Calculated properties

Task: estimate the r²SCAN result for SrBeAsH (P3m1).
Answer: cell volume V (4 atoms) 65.36 Å³

Q: What does r2SCAN+rVV10 give for GaMoTe2 (P-1, triclinic)?
A: The cell volume V is 2192 Å³ and the number of atoms in the cell is 72.

Task: estimate the GGA-PBEsol result for Tl2SeSO4F2 (Pm, monoclinic).
Answer: cell volume V (Z = 1) 190.7 Å³

Task: estimate the GGA-PBEsol result for AgAlIBr3 (P1).
Answer: cell volume V (6 atoms) 204.0 Å³

Q: What does CHGNet 0.3.0 (machine-learned potential) give for CoSb2-type iridium pernitride (remark: doubtful)?
A: The cell volume V is 111.4 Å³ and the number of formula units Z is 4.

Task: estimate the SCAN result for KLaZr2O6 (Amm2, orthorhombic).
Answer: cell volume V (20 atoms) 283.3 Å³ and volume per atom 14.16 Å³

Q: What does r²SCAN give for Cs2PoO3 (P63)?
A: The cell volume V is 325.1 Å³ and the number of formula units Z is 2.

Q: What does r2SCAN+rVV10 give for Ba6AsP2Cl3 (C2/m, monoclinic)?
A: The cell volume V (24 atoms) is 843.6 Å³.